## YCuSi [P63/mmc]
hybrid DFT (HSE06) results
theoretical band gap: 0.00 eV

## Cs2RbTlO3 [No. 12]
r2SCAN+rVV10 results
conduction-band density-of-states effective mass: 0.49 m₀
effective density of states at the conduction band edge at 300 K: 8.7e+18 cm^-3
energy separation between the two lowest conduction bands: 1.40 eV
valence-band hole effective mass: 4.7 m₀
valence-band density-of-states effective mass: 10 m₀
Nv at 300 K: 8.1e+20 cm^-3

## LaAuAl3 [No. 107]
DFT (r2SCAN) results
Au–Al nearest-neighbor distance: 2.51 angstrom
La–Al nearest-neighbor distance: 3.24 angstrom

## La4RhZn3 [No. 123]
DFT (r2SCAN) results
theoretical density: 6.93 g/cm^3